Computed values

[PET-OMat-S+D3(BJ) (machine-learned potential)] chalcopyrite zinc silicon arsenide: unit cell volume = 342.2 Å³, number of atoms in the cell = 16
[r2SCAN meta-GGA] lanthanum cerium palladium silicide LaCe2Pd4Si4 [Immm]: unit cell volume (22 atoms) = 442.0 Å³